Computed values

| compound | symmetry | case | method | remark | computed E_gap [eV] |
|---|---|---|---|---|---|
| Cu2CaGe | No. 194 | - | HSE06 | - | 0.00 |
| BaSrHgSn | F-43m | - | sX-LDA | - | 0.21 |
| calcium metagermanate perovskite | No. 62 | - | B3LYP | - | 3.87 |
| ScPdBaSe3 | No. 11 | - | HSE06 | - | 0.00 |
| VCsCl6 | No. 216 | - | evGW@r²SCAN | - | 4.97 |
| Pt3Na4O8 | No. 166 | - | HSE06 | - | 2.85 |
| YB3O6 | Ibam | - | GW (G0W0 from r²SCAN) | - | 8.24 |
| Ir2RhFe3 | No. 65 | - | r2SCAN | - | 0.00 |
| ReSi18N30H11 | P1 | - | HSE06 | - | 1.80 |
| AgUNbO6 | P-31c | - | HSE06 | - | 2.87 |
| ZrEr3Tl3Se8 | No. 166 | - | HSE06 | 4f levels left out | 1.21 |
| Al3Ga3P2Sb4 | No. 156 | -1.5% uniaxial strain along [11-20] | PBEsol+D3 | - | 0.00 |